Calculated properties

Q: What does r2SCAN give for Al₂RuNiMn₂Ti₂ in P4̄m2, #115 (remark: another spin order may be lower)?
A: The total magnetic moment is 3.76 μB/formula unit.

Q: What does r2SCAN give for Hf2WSi2 in P4/mbm?
A: The total magnetic moment is 0.00 μB/formula unit.

Q: What does r2SCAN give for AuRb₆O₂I in Fm3̄m, #225?
A: The total magnetic moment is 0.00 μB/formula unit.

Q: What does r2SCAN give for Ir₅Rh₃Sb₈Se₆S₂ in P1, #1?
A: The total magnetic moment is 0.00 μB/formula unit.

Task: estimate the r²SCAN+U result for Fe₂Ba₃O₆ in I4/mmm, #139.
Answer: total magnetic moment 0.00 μB/formula unit

Q: What does r2SCAN give for InAgGeS₄ in Pna2₁, #33?
A: The total magnetic moment is 0.00 μB/formula unit.

Q: What does r²SCAN+rVV10 give for VSnS₄ in P3̄m1, #164 (remark: another spin order may be lower)?
A: The total magnetic moment is 1.14 μB/formula unit.

Task: estimate the PBE result for Cs₃BP₂ in C2/c, #15.
Answer: total magnetic moment 0.00 μB/formula unit